DFT results

[r²SCAN] tetragonal ThCu2Sn2 (#129): net magnetic moment = 0.00 μB per formula unit
[HSE] HgGa2O4 (Fd-3m): total spin moment = 0.00 μB/formula unit
[r²SCAN] tetragonal Sc2OsGa (#123): net magnetisation = 0.00 μB per formula unit
[r²SCAN] hexagonal Cs3AgO (#194): total magnetic moment per formula unit = 0.00 μB
[r2SCAN+U] orthorhombic SrMn3(AsO4)3 (#74): total spin moment = 0.00 μB per formula unit
[r²SCAN] monoclinic CuGe4P3 (#7): total spin moment per formula unit = 0.00 μB
[WC] MnFePtNi5 (P4/mmm) (remark: another spin order may be lower): total magnetic moment = 9.60 μB/formula unit
[r²SCAN] tetragonal LiAl7 (#123): magnetic moment per formula unit = 0.00 μB
[r²SCAN] antiperovskite CoNi3N: magnetic moment = 3.17 μB/formula unit
[r2SCAN+rVV10] B4O5S (C2): magnetic moment = 0.00 μB per formula unit
[GGA-PBEsol] rhombohedral MnTe (#166): total magnetic moment = 0.00 μB/formula unit
[r2SCAN+rVV10] cubic Ba2TiPoO6 (#225): net magnetic moment = 0.00 μB per formula unit
[r²SCAN] tetragonal GdPS4 (#142) (remark: the magnetic order is undecided): magnetic moment per formula unit = 0.00 μB
[r²SCAN] Sm4Co3Ga16 (P4/mmm) (remark: 4f moments left out): total magnetic moment per formula unit = 0.00 μB
[r2SCAN+rVV10] LiZn8GaSe2S8 (P2/m): total spin moment per formula unit = 0.00 μB
[r²SCAN] monoclinic Cd2MnI5Cl (#8) (remark: another spin order may be lower): net magnetic moment = 5.00 μB/formula unit
[r2SCAN+rVV10] tetragonal Rb2TeBr6 (#87): total magnetic moment = 0.00 μB/formula unit
[r²SCAN] orthorhombic Rb2Pd3S4 (#69): magnetic moment per formula unit = 0.00 μB
[r2SCAN+U] tetragonal Rb4YNp3O12 (#139): total spin moment per formula unit = 0.00 μB
[BEEF-vdW] monoclinic Sc2Co3Cu3Au (#8) (remark: another spin order may be lower): total spin moment per formula unit = 3.05 μB
[r²SCAN] Hf3Al3C5 (P63/mmc): magnetic moment = 0.00 μB per formula unit
[PBEsol+SOC] KDyTe2 (R-3m) (remark: other calculations of this phase find no net moment): total magnetic moment per formula unit = 4.79 μB
[r2SCAN+U] orthorhombic AlIr5V6O24 (#44): total magnetic moment = 0.00 μB/formula unit
[r²SCAN] tetragonal K2MgH4 (#139): magnetic moment = 0.00 μB per formula unit
[r2SCAN+rVV10] trigonal HgTa2O6 (#162): net magnetic moment = 0.00 μB per formula unit
[r²SCAN] orthorhombic HgZn2Si3As6 (#33): magnetic moment per formula unit = 0.00 μB
[r²SCAN] tetragonal VMoO5 (#85): total magnetic moment = 0.00 μB per formula unit
[r2SCAN+rVV10] Y(OH)2Cl (P21/m): net moment per formula unit = 0.00 μB
[r2SCAN+rVV10] PbSnS2 (Pmc21): magnetic moment = 0.00 μB per formula unit
[DFT-LDA] tetragonal CrNiAl2 (#123) (remark: other calculations of this phase find no net moment): total spin moment per formula unit = 2.01 μB
[r2SCAN+rVV10] SnGe2Cl6 (P-31m): magnetic moment = 0.00 μB/formula unit
[HSE06+D3] orthorhombic LiInSe (#62): total magnetic moment = 0.00 μB/formula unit